NaLiSn₂Br₆ in R3, #146 by r2SCAN + spin-orbit coupling => valence-band spin-splitting energy 23 meV, spin-splitting parameter α of the valence band 0.28 eV Å, spin-splitting energy ΔE (CB) 100 meV, spin-splitting strength α in the conduction band 0.56 eV Å
Na₂Sc₂ZrS₆ in C2/m, #12 by r2SCAN + spin-orbit coupling => valence-band spin-splitting energy 0.00 meV, spin-splitting parameter α of the valence band 0.00 eV Å, spin-splitting energy ΔE (CB) 0.00 meV, spin-splitting strength α in the conduction band 0.00 eV Å
Rb₄ZnF₆ in R-3c, #167 by r2SCAN + spin-orbit coupling => valence-band spin-splitting energy 0.00 meV, spin-splitting parameter α of the valence band 0.00 eV Å, spin-splitting energy ΔE (CB) 0.00 meV, spin-splitting strength α in the conduction band 0.00 eV Å
Cs₃Sc₃TiS₈ in R-3m, #166 by r2SCAN + spin-orbit coupling => valence-band spin-splitting energy 0.00 meV, spin-splitting parameter α of the valence band 0.00 eV Å, spin-splitting energy ΔE (CB) 0.00 meV, spin-splitting strength α in the conduction band 0.00 eV Å
ordered Hg₀.₅Cd₀.₅Se in Pmn2₁, #31 by r2SCAN + spin-orbit coupling => valence-band spin-splitting energy 0.00 meV, spin-splitting parameter α of the valence band 0.22 eV Å, spin-splitting energy ΔE (CB) 0.00 meV, spin-splitting strength α in the conduction band 0.41 eV Å
C₂₄H₃₀N₂O₆ in P1, #1 by r2SCAN + spin-orbit coupling => valence-band spin-splitting energy 0.00 meV, spin-splitting energy ΔE (CB) 0.00 meV
C₉H₁₃Cl₂N₃O in P-1, #2 by r2SCAN + spin-orbit coupling => valence-band spin-splitting energy 0.00 meV, spin-splitting parameter α of the valence band 0.00 eV Å, spin-splitting energy ΔE (CB) 0.00 meV, spin-splitting strength α in the conduction band 0.00 eV Å
CsK₂Sn₂Br₇ in Imm2, #44 by r2SCAN + spin-orbit coupling => valence-band spin-splitting energy 15 meV, spin-splitting energy ΔE (CB) 43 meV
K₂SrHfTe₄ in P2/m, #10 by r2SCAN + spin-orbit coupling => valence-band spin-splitting energy 0.00 meV, spin-splitting parameter α of the valence band 0.00 eV Å, spin-splitting energy ΔE (CB) 0.00 meV, spin-splitting strength α in the conduction band 0.00 eV Å
SiP in P-3m1 by r2SCAN + spin-orbit coupling => valence-band spin-splitting energy 0.00 meV, spin-splitting parameter α of the valence band 0.00 eV Å, spin-splitting energy ΔE (CB) 0.00 meV, spin-splitting strength α in the conduction band 0.00 eV Å
Rb₂MgHf₂Se₆ in C2/m, #12 by r2SCAN + spin-orbit coupling => valence-band spin-splitting energy 0.00 meV, spin-splitting parameter α of the valence band 0.00 eV Å, spin-splitting energy ΔE (CB) 0.00 meV, spin-splitting strength α in the conduction band 0.00 eV Å
NaIO₃ in Pnma, #62 by r2SCAN + spin-orbit coupling => valence-band spin-splitting energy 0.00 meV, spin-splitting parameter α of the valence band 0.00 eV Å, spin-splitting energy ΔE (CB) 0.00 meV, spin-splitting strength α in the conduction band 0.00 eV Å